Simulation summary

HSE06 gives Sr2AtO6H (P1) a calculated direct band gap of 3.02 eV, a calculated SOC-corrected band gap of 2.95 eV and a calculated lowest direct bandgap including spin-orbit interaction of 3.07 eV.